Calculated properties

[hybrid DFT (HSE06)] orthorhombic MgHg2Zn2Te5 (magnesium mercury zinc telluride) in #44: volume of the unit cell = 647.7 Å³, number of formula units Z = 2, volume per atom = 32.39 Å³
[DFT (LDA)] orthorhombic Bi2Na2SeTe3 in #44: volume of the unit cell = 468.7 Å³, number of formula units Z = 2